DFT results

Mg2GeCoO4 (R3m) / SevenNet-l3i5 (machine-learned potential) / conventional cell volume (hexagonal axes) 251.0 Å³ / number of atoms in the cell 24 / volume per atom 10.46 Å³
BiSc3O6 (Ia-3) / r2SCAN+rVV10 / unit cell volume (80 atoms) 1042 Å³
LaLuO3 (P3m1) / MACE-MPA-0 (machine-learned potential) / unit cell volume (5 atoms) 73.37 Å³
Sb4SeTe5 (R-3m) / rev-vdW-DF2 / cell volume V (hexagonal axes, 30 atoms) 951.9 Å³
K4VF6 (R-3c) / r2SCAN+U / conventional cell volume (hexagonal axes, 66 atoms) 1103 Å³
Pd12Sn3Sb (Pmm2) / DFT (PBEsol) / unit cell volume (16 atoms) 253.1 Å³ / volume per atom 15.82 Å³
Li2InAlSe3S (P1) / MACE-MPA-0 (machine-learned potential) / unit-cell volume 194.8 Å³ / number of atoms in the cell 8 / volume per atom 24.35 Å³
VWF6 (R-3) / r2SCAN+U / volume of the unit cell (hexagonal axes, Z = 3) 326.6 Å³ / volume per atom 13.61 Å³
BaPd5 (P6/mmm) / MACE-MPA-0 (machine-learned potential) / conventional cell volume 121.0 Å³ / number of atoms in the cell 6 / volume per atom 20.17 Å³
LiClO4·H2O (P1) / r2SCAN+rVV10 / conventional cell volume 86.49 Å³ / number of atoms in the cell 9
HfTaNb4B8 (C2/m) / OFR2 / conventional cell volume (28 atoms) 293.9 Å³
LiYSe2 (R-3m) / DFT (PBEsol) / volume of the unit cell (hexagonal axes, Z = 3) 266.8 Å³
Cu2FeVO4 (P2/m) / r2SCAN+U / cell volume V 90.56 Å³ / number of formula units Z 1 / volume per atom 11.32 Å³
Sc5Cu2Sb (I4/mcm) / DFT (PBEsol) / cell volume (Z = 4) 634.9 Å³ / volume per atom 19.84 Å³
BaCaNb2B8 (Immm) / DFT (PBEsol) / unit cell volume (24 atoms) 264.7 Å³ / volume per atom 11.03 Å³
LiPbSbS3 (P21/m) / DFT (r2SCAN) / unit cell volume (Z = 2) 286.3 Å³
CuInSn (P63mc) / AM05 / volume of the conventional unit cell 126.6 Å³ / number of formula units Z 2
Cu9Hg2Ge (P4/mmm) / MACE-MPA-0 (machine-learned potential) / unit-cell volume 166.0 Å³ / number of formula units Z 1
AsTeI (P3m1) / r2SCAN+D4 / unit cell volume (Z = 1) 96.78 Å³
Ba4CeO6 (R-3c) / DFT (r2SCAN) / unit cell volume (hexagonal axes, 66 atoms) 1277 Å³
ZrTi2MoZn2 (Cmmm) / r2SCAN+SOC / cell volume V (Z = 2) 198.8 Å³ / volume per atom 16.57 Å³
LaFe2Si (C2/m) / DFT (r2SCAN) / cell volume V (Z = 2) 150.4 Å³
Cs3NaS (Pm-3m) / DFT (PBE) / volume of the unit cell 324.8 Å³ / number of formula units Z 1
LuPu2O4 (Fd-3m) / r2SCAN+U / cell volume V 936.3 Å³ / number of atoms in the cell 56
Sr2SnSiGe (Pm) / DFT (r2SCAN) / volume of the conventional unit cell (5 atoms) 138.6 Å³ / volume per atom 27.71 Å³
LiScSeTe (P3m1) / DFT (PBEsol) / cell volume 99.37 Å³ / number of atoms in the cell 4 / volume per atom 24.84 Å³
Hf6B3N2 (C2/m) / DFT (PBEsol) / cell volume 303.2 Å³ / number of atoms in the cell 22
Ag3ClBr2 (P-3m1) / DFT (PBE) / volume of the unit cell 143.7 Å³ / number of atoms in the cell 6 / volume per atom 23.96 Å³
YSc4 (I4/mmm) / PET-OMAD-S (machine-learned potential) / cell volume V (Z = 2) 249.3 Å³
AuAgZn2 (Fm-3m) / DFT (PBE) / cell volume 258.3 Å³ / number of atoms in the cell 16
Sc2Te3 (Immm) / DFT-LDA / unit cell volume 275.9 Å³ / number of atoms in the cell 10 / volume per atom 27.59 Å³
Sr2ZnTeO6 (C2/m) / hybrid DFT (HSE06) / unit-cell volume 251.4 Å³ / number of formula units Z 2 / volume per atom 12.57 Å³